[r2SCAN+rVV10] C16H20MnN8O6 [P-1]: m*_DOS (electrons) = 4.2 m0, effective density of states for electrons at T = 300 K = 2.2e+20 cm⁻³, energy offset of the next same-spin conduction band = 0.29 eV, spin splitting between the conduction band edges = 0.02 eV, effective hole mass = 31 m0, density-of-states mass md* for holes = 10 m0
[DFT-r2SCAN] CaS3O10 [P21/c]: m*_DOS (electrons) = 0.97 m0, effective density of states for electrons at T = 300 K = 2.4e+19 cm⁻³, ΔE to next CB = 0.20 eV, effective hole mass = 11 m0, density-of-states mass md* for holes = 11 m0, effective density of states in the valence band at 300 K = 9.7e+20 cm⁻³